RuTa4Te4 (space group Ibam), (310) surface, slab: large / learned potential, on a structure that it relaxed and DFT didn't / E_ads(H) from an ML potential on its own relaxed geometry without DFT relaxation 0.47 eV / ML-potential ΔE_ads(OOH) on the ML-relaxed, not DFT-relaxed, structure 3.95 eV / H adsorption energy minus OOH adsorption energy from a machine-learned potential (geometry optimised with that potential, not DFT) -3.48 eV
TaPd5Be4 (space group P4/mmm), (105) surface, slab: large / learned potential, on a structure that it relaxed and DFT didn't / E_ads(H) from an ML potential on its own relaxed geometry without DFT relaxation -0.82 eV / ML-potential ΔE_ads(CO) on the ML-relaxed, not DFT-relaxed, structure -1.82 eV / H adsorption energy minus CO adsorption energy from a machine-learned potential (geometry optimised with that potential, not DFT) 1.00 eV